Simulation summary

| Formula | Space group | Theory | Bare plasma frequency ωpl [eV] | Root mean square (RMS) electron velocity on the Fermi surface [×10⁵ m/s] | Interconnect figure of merit ρλ [×10⁻¹⁶ Ω m²] | Plasma frequency along the direction where it is lowest [eV] | ħω_p (max) [eV] | Product of bulk resistivity and mean free path (ρ0λ) along the optimal axis [×10⁻¹⁶ Ω m²] |
|---|---|---|---|---|---|---|---|---|
| BaGa2Sn | #62 | r²SCAN | 2.25 | 4.31 | 47.3 | 1.61 | 3.13 | 28.2 |
| Hf4VIr3 | #139 | r²SCAN | 3.72 | 3.82 | 16.3 | 2.67 | 4.14 | 13.5 |
| Li2Mg2RuPdSn2 | #115 | r²SCAN | 5.01 | 6.08 | 12.5 | 4.37 | 5.30 | 11.5 |
| PtRhSe4 | #10 | r²SCAN+rVV10 | 3.96 | 6.90 | 22.5 | 3.18 | 4.36 | 19.3 |
| Mn6Si2B | P-62m | r²SCAN | 3.90 | 3.96 | 13.3 | 3.05 | 5.19 | 7.19 |
| Co2RuTa4Se12 | #12 | r²SCAN+rVV10 | 1.88 | 3.52 | 55.0 | 0.33 | 3.19 | 19.6 |
| MgMnPt2 | #123 | r²SCAN | 5.22 | 7.90 | 15.1 | 4.66 | 6.19 | 10.9 |
| Mg6PtZn | #139 | r²SCAN | 6.47 | 10.2 | 12.6 | 5.45 | 6.93 | 11.4 |
| Ba4Pt3Ag | Pmm2 | r²SCAN | 2.96 | 5.88 | 34.3 | 2.44 | 3.38 | 28.0 |
| Sc3Ni8Rh | #160 | r²SCAN | 2.25 | 1.81 | 20.6 | 2.07 | 2.34 | 18.8 |
| La4ZnIn2 | #166 | r²SCAN | 1.54 | 2.07 | 46.0 | 1.36 | 1.62 | 39.9 |
| Ba2MgAu2 | #72 | r²SCAN | 2.06 | 3.26 | 41.4 | 1.86 | 2.19 | 37.5 |
| Sc6NiCu | #139 | r²SCAN | 2.38 | 2.43 | 23.5 | 1.04 | 2.83 | 17.2 |
| RhPtAl2 | P4/mmm | r²SCAN | 6.40 | 7.51 | 9.96 | 4.29 | 7.22 | 7.70 |
| CsPb2MnBr8 | #2 | r²SCAN+U+rVV10 | 1.32 | 3.66 | 105 | 0.21 | 1.77 | 62.0 |
| Ca2Au3In4 | #62 | r²SCAN | 3.37 | 4.95 | 23.5 | 2.90 | 4.06 | 16.8 |